Calculated properties

NbNi4Au (F-43m)
functional: r2SCAN
remark: metallic, and in good metals electrons carry most of the heat
bulk-to-shear modulus ratio: 2.24
longitudinal sound velocity: 5.61 km s⁻¹
shear-wave speed c$_s$: 2.97 km s⁻¹
average sound velocity: 3.32 km s⁻¹
Debye temp.: 426 K
κ$_L$,min: 1.2 W/m-K

MgCd$_2$SeTe$_2$ (Cm), at 8 GPa
functional: HSE06
calculated direct band gap: 2.370 eV

Cr2O(PO4) (C2/c), at 600 K
functional: r²SCAN+U
50% thermal conductivity accumulation frequency: 107 cm^-1
90% thermal conductivity accumulation frequency: 322 cm^-1

Ca$_2$MgH$_6$ (P$\bar{3}$m1)
functional: LMBJ
effective mass of electrons: 0.63 mₑ

C$_2$H$_6$N$_{10}$O$_2$ (P$\bar{1}$), at 3 GPa
functional: HLE16
calculated VBM–CBM gap: 3.4 eV

BaSr4Te5 (I4/mmm)
functional: r²SCAN+rVV10
rigidity modulus: 22.0 GPa
tensile modulus: 54.6 GPa
Poisson ratio: 0.24
density ρ: 4.87 g/cm3
bulk modulus (K): 35.5 GPa
universal anisotropy factor A$_U$: 1.1

TiMnAs (Pnma)
functional: r2SCAN
3d-projected local density of states at the Fermi level per eV per titanium atom: 0.38
3d-projected local density of states at the Fermi level per eV per manganese atom: 0.30
4s-projected local density of states at the Fermi level per eV per arsenic atom: 0.004
4p-projected local density of states at the Fermi level per eV per arsenic atom: 0.031

C$_4$H$_{10}$BrNO (P2$_1$/c)
functional: r²SCAN+rVV10
nearest-neighbour bond length d(H–N): 1.04 Å
nearest-neighbour bond length d(C–H): 1.09 Å
nearest-neighbour bond length d(C–O): 1.42 Å
nearest-neighbour bond length d(H–Br): 2.26 Å

BaLaAgTe$_2$Se (Cmcm), holes
functional: HSE06 + spin-orbit coupling
maximum S²σ/τ at 300 K: 6.3 ×10¹⁰ W/(m K² s)
maximum S²σ/τ at 600 K: 16 ×10¹⁰ W/(m K² s)
maximum S²σ/τ at 900 K: 26 ×10¹⁰ W/(m K² s)

CoPt$_5$ (C2/m)
functional: r2SCAN
magnetic moment per atom: 0.7 μ_B/atom

non-crystalline Ge–Te–S (38 at.% Ge, 15 at.% Te and 47 at.% S)
functional: r²SCAN with HSE06's shift
remark: a learned potential made the glass; this method failed a lab check: Tauc gap, between like materials
calculated band gap energy by the Tauc method: 1.186 eV

Sc$_3$Pt$_4$Ga$_4$ (Immm)
functional: r2SCAN
CIELAB lightness L*: 78
CIELAB a* (+ red, − green): -1
CIELAB b*: 1
chroma in the CIE L*a*b* colour space: 2

La3NiIn11 (P4/mmm)
functional: r2SCAN
number of electrons in occupied 5d states per La atom: 2.5
occupied La 5d band centre relative to E$_F$: -2.21 eV
number of electrons in occupied 4f states per La atom: 0.1
occupied La 4f band centre relative to E$_F$: -1.20 eV
number of electrons in occupied 3d states per Ni atom: 8.9
occupied Ni 3d band centre relative to E$_F$: -1.84 eV

Bi4Se3S3 (Pmc21)
functional: r²SCAN+rVV10
phonon mean free path at which the normalized cumulative κ$_L$ reaches 0.5 (BTE with r2SCAN, T = 300 K): 15.8 nm
r2SCAN-BTE orientationally averaged lattice thermal conductivity at 300 K in the isotopically pure limit: 0.99 W/m-K
four-phonon scattering fraction for heat-carrying modes at 300 K from the Boltzmann transport equation with r2SCAN: 9.3 %
LTC in the direction of easiest heat flow at 300 K from the phonon Boltzmann equation at the r2SCAN level: 1.66 W/m-K

Zn2SiO4-III (Pnma), (100) surface, ending in Zn2O2 over O
functional: r2SCAN
surface energy σ: 1.0 J m-2

Cu2ZnSiSe4 (Pmn21), P on Si's site, in the growth that favours it most
functional: r²SCAN with HSE06 band edges
E$_f$(q = +1, E$_F$ = E$_{VBM}$): 1.27 eV
E$_f$(q = 0, E$_F$ = E$_{VBM}$): 2.12 eV
E$_f$(q = -1, E$_F$ = E$_{VBM}$): 3.35 eV

K2BaUI8 (P2/m)
functional: r²SCAN+U
energy above the hull (EAH): 76 meV/atom
density ρ: 3.94 g/cm3

RaAs$_2$O$_6$ (P$\bar{3}$1m)
functional: LDA
effective mass of electrons: 0.39 mₑ

La6Sb4O12Te3 (Fd-3m), at 300 K
functional: r2SCAN
third- to second-order force ratio F$_3$/F$_2$ in percent at classical thermal displacements: 16
percent of heat-carrying phonon scattering due to four-phonon processes: 6
coherences' conductivity κ$_C$ as a percentage of total lattice thermal conductivity: 13

AgBiTe$_2$ (R$\bar{3}$m), holes
functional: HSE06 + spin-orbit coupling
thermopower S with 1e+18 carriers/cm³ at 600 K: 33 μV/K
thermopower S with 1e+19 carriers/cm³ at 600 K: 111 μV/K
thermopower S with 1e+20 carriers/cm³ at 600 K: 241 μV/K
thermopower S with 1e+21 carriers/cm³ at 600 K: 98 μV/K

PtNi$_3$Cu$_2$Al$_4$ (P3m1), Cd$_\text{Al}$ (next to 3 Al, 2 Ni and 3 Pt), 1 in 16
functional: rMS-RPBEl
remark: doubtful: it includes the strain energy of another functional's geometry
energy of substitution: 1.6 eV

YNiIn$_2$ (Cmcm)
functional: r2SCAN
worst-axis ρ$_{0λ}$: 30.2 ×10⁻¹⁶ Ω m²

Li$_4$CuAl$_3$O$_8$ (R$\bar{3}$m)
functional: r²SCAN shifted to the HSE06 gap
direct absorption onset at α = 1 μm⁻¹: 2.94 eV
calculated blueshift of the absorption onset from the bandgap: 0.28 eV
direct absorption onset at α = 10 μm⁻¹: 3.03 eV
linear absorption coefficient (direct transitions, 589 nm): 0.00 per μm
theoretical maximum power conversion efficiency of a 0.5 μm thick solar cell from direct absorption: 5.2 %

Zr$_2$CuAs$_3$ (P$\bar{4}$m2)
functional: BEEF-vdW
density of states within about 0.4 eV of the Fermi energy: 0.450 states/eV per atom